Calculated properties

[r2SCAN+rVV10] C₈H₁₄Cl₂N₂O₂Pd (P1̄): average atomic basin volume of nitrogen from Bader analysis = 11.5 Å³, average atomic basin volume of hydrogen from Bader analysis = 6.1 Å³, average atomic basin volume of palladium from Bader analysis = 19.5 Å³, average atomic basin volume of carbon from Bader analysis = 8.0 Å³, average atomic basin volume of oxygen from Bader analysis = 14.2 Å³, average atomic basin volume of chlorine from Bader analysis = 31.9 Å³
[r2SCAN+rVV10] Y₈Ge₃Te₄S (R3̄m): average atomic basin volume of yttrium from Bader analysis = 16.5 Å³, average atomic basin volume of germanium from Bader analysis = 35.1 Å³, average atomic basin volume of tellurium from Bader analysis = 40.1 Å³, average atomic basin volume of sulfur from Bader analysis = 30.1 Å³
[r2SCAN+U+rVV10 shifted to the HSE06 gap] Cs2TlTiCl6 (P-1): computed onset–gap separation (E_onset − E_gap) = 0.25 eV, direct absorption onset at α = 10 μm⁻¹ = 4.81 eV, absorption coefficient at 589 nm from direct transitions = 0.00 per μm, ideal PCE at 0.5 μm absorber thickness (direct transitions only) = 1.4 %
[DFT (r2SCAN)] Sc₂PdGa (P4/mmm): absolute value of the nuclear quadrupole coupling constant of palladium = 41.4 MHz, highest nuclear quadrupole resonance frequency of palladium = 12.4 MHz, electric field gradient V_zz at Ga = 0.56 ×10²¹ V/m², Ga-site field-gradient asymmetry parameter = 0.00, absolute value of the nuclear quadrupole coupling constant of gallium = 2.33 MHz, highest nuclear quadrupole resonance frequency of gallium = 1.16 MHz